[PBEsol] V8NiPd2Pt in C2/m: unit-cell volume (24 atoms) = 316.1 Å³
[r2SCAN+rVV10] Mg2CdTeSe2 in Cmc21: unit-cell volume = 691.9 Å³, number of formula units Z = 4
[r²SCAN] hexagonal InGaO3: unit-cell volume = 115.1 Å³, number of formula units Z = 2, volume per atom = 11.51 Å³
[vdW-DF3-opt1] Pd2S3 in R-3m: unit-cell volume (hexagonal axes, Z = 3) = 245.0 Å³
[r²SCAN] SrTaNbO4 in Pmc21: unit-cell volume (14 atoms) = 187.9 Å³
[PET-OMat-S (machine-learned potential)] HfRuPdGa in I-4m2: unit-cell volume = 127.1 Å³, number of formula units Z = 2, volume per atom = 15.89 Å³
[PET-OMat-S (machine-learned potential)] Pt3Te2 in R32: unit-cell volume (hexagonal axes, 15 atoms) = 325.5 Å³
[HSEsol] Ba3Sr3Ir3Al2Ga in Cm: unit-cell volume = 817.7 Å³, number of formula units Z = 2
[r2SCAN+rVV10] CaCdSe2 in Pmn21: unit-cell volume = 251.4 Å³, number of formula units Z = 2
[PBEsol] TiRh4Al5 in P4/mmm: unit-cell volume (Z = 1) = 136.9 Å³
[r2SCAN+rVV10] Mn(OH)3 in P1: unit-cell volume = 103.3 Å³, number of atoms in the cell = 14
[PBEsol] BaPbSn2F8 in Imm2: unit-cell volume (24 atoms) = 429.2 Å³, volume per atom = 17.88 Å³
[PBEsol] W2CoRh in P1: unit-cell volume = 163.6 Å³, number of formula units Z = 3
[r2SCAN+rVV10] NiAs-type MnSe: unit-cell volume (4 atoms) = 77.76 Å³
[r2SCAN+rVV10] C26H38N4O8P2 in P-1: unit-cell volume (78 atoms) = 660.7 Å³, volume per atom = 8.470 Å³
[r2SCAN+rVV10] Y2AgTe in Cmcm: unit-cell volume = 429.4 Å³, number of formula units Z = 4